compound & symmetry & case & method & result \\
\hline
Nb₄V₂Si₅ & No. 72 & - & a learned potential, harmonic, on a structure that the potential relaxed and DFT didn't & upper edge divided by lower edge of the lowest-frequency gap in the phonon spectrum computed with a machine-learning force field (1 without a gap) 1.02; zero-point vibrational energy (ZPVE) from a machine-learning interatomic potential 49.1 meV/atom; MLIP vibrational entropy S_vib at 298 K 251 J/(mol K) \\
Sc₂TaC₂ & No. 164 & - & a learned potential, harmonic, on a structure that the potential relaxed and DFT didn't & upper edge divided by lower edge of the lowest-frequency gap in the phonon spectrum computed with a machine-learning force field (1 without a gap) 1.63; zero-point vibrational energy (ZPVE) from a machine-learning interatomic potential 68.7 meV/atom; MLIP vibrational entropy S_vib at 298 K 90.5 J/(mol K) \\
LaTe & No. 225 & element: La, at: L & a learned potential, harmonic, on a structure that the potential relaxed and DFT didn't & upper edge divided by lower edge of the lowest-frequency gap in the phonon spectrum computed with a machine-learning force field (1 without a gap) 1.24; zero-point vibrational energy (ZPVE) from a machine-learning interatomic potential 18.9 meV/atom; MLIP vibrational entropy S_vib at 298 K 91.8 J/(mol K); lowest phonon at L (negative if imaginary) by a learned potential 74 cm⁻¹; average vibrational frequency of La from a machine-learning potential 92 1/cm; MLIP-predicted per-axis RMS thermal displacement of La atoms at 298 K 0.118 Å \\
La₂Sn₂O₅ & No. 11 & - & PET-MAD, harmonic, on a structure that the potential relaxed and DFT didn't & upper edge divided by lower edge of the lowest-frequency gap in the phonon spectrum computed with a machine-learning force field (1 without a gap) 1.04; zero-point vibrational energy (ZPVE) from a machine-learning interatomic potential 46.7 meV/atom; MLIP vibrational entropy S_vib at 298 K 243.9 J/(mol K) \\
RuNbO5 & P21/c & - & PET-OMat, harmonic, on a structure that the potential relaxed and DFT didn't & upper edge divided by lower edge of the lowest-frequency gap in the phonon spectrum computed with a machine-learning force field (1 without a gap) 1; zero-point vibrational energy (ZPVE) from a machine-learning interatomic potential 68.1 meV/atom; MLIP vibrational entropy S_vib at 298 K 126.7 J/(mol K) \\
Li₂ZrWO₆ & No. 146 & - & a learned potential, harmonic, on a structure that the potential relaxed and DFT didn't & upper edge divided by lower edge of the lowest-frequency gap in the phonon spectrum computed with a machine-learning force field (1 without a gap) 1.12; zero-point vibrational energy (ZPVE) from a machine-learning interatomic potential 70.5 meV/atom; MLIP vibrational entropy S_vib at 298 K 177 J/(mol K) \\
BiMgAlS₄ & No. 126 & - & a learned potential, harmonic, on a structure that the potential relaxed and DFT didn't & upper edge divided by lower edge of the lowest-frequency gap in the phonon spectrum computed with a machine-learning force field (1 without a gap) 1.06; zero-point vibrational energy (ZPVE) from a machine-learning interatomic potential 42.4 meV/atom; MLIP vibrational entropy S_vib at 298 K 205.1 J/(mol K) \\
Sr₄ScO₅ & No. 87 & - & PET-OMat, harmonic, on a structure that the potential relaxed and DFT didn't & upper edge divided by lower edge of the lowest-frequency gap in the phonon spectrum computed with a machine-learning force field (1 without a gap) 1.1; zero-point vibrational energy (ZPVE) from a machine-learning interatomic potential 43.3 meV/atom; MLIP vibrational entropy S_vib at 298 K 282 J/(mol K) \\
YNi2Au3 & C2221 & - & PET-MAD, harmonic, on a structure that the potential relaxed and DFT didn't & upper edge divided by lower edge of the lowest-frequency gap in the phonon spectrum computed with a machine-learning force field (1 without a gap) 1; zero-point vibrational energy (ZPVE) from a machine-learning interatomic potential 23.3 meV/atom; MLIP vibrational entropy S_vib at 298 K 246.0 J/(mol K) \\
In₂Mo₂O₉ & No. 11 & - & PET-MAD, harmonic, on a structure that the potential relaxed and DFT didn't & upper edge divided by lower edge of the lowest-frequency gap in the phonon spectrum computed with a machine-learning force field (1 without a gap) 1.03; zero-point vibrational energy (ZPVE) from a machine-learning interatomic potential 68.8 meV/atom; MLIP vibrational entropy S_vib at 298 K 291 J/(mol K) \\
Sr₄ZnO₅ & No. 29 & - & PET-MAD, harmonic, on a structure that the potential relaxed and DFT didn't & upper edge divided by lower edge of the lowest-frequency gap in the phonon spectrum computed with a machine-learning force field (1 without a gap) 1; zero-point vibrational energy (ZPVE) from a machine-learning interatomic potential 44.2 meV/atom; MLIP vibrational entropy S_vib at 298 K 268 J/(mol K) \\
Ba₄CaGe & No. 129 & - & PET-MAD, harmonic, on a structure that the potential relaxed and DFT didn't & upper edge divided by lower edge of the lowest-frequency gap in the phonon spectrum computed with a machine-learning force field (1 without a gap) 1; zero-point vibrational energy (ZPVE) from a machine-learning interatomic potential 15.4 meV/atom; MLIP vibrational entropy S_vib at 298 K 313.2 J/(mol K) \\